Computed values

compound & space group & functional & WGP extinction ratio at λ = 365 nm [dB] & TM transmittance of the wire grid at 365 nm [%] \\
\hline
4Hc-TaSe2 & P63mc & Meep, on r2SCAN & 20.5 & 70 \\
As2Au2TbTl & #194 & Meep, on r2SCAN & 32.0 & 64 \\